Computed values

According to DFT (r2SCAN), NiFe2ZnN in P4/mmm, no. 123 has a lowest optical-branch frequency at the BZ center (negative for an imaginary mode) of 112.5 1/cm.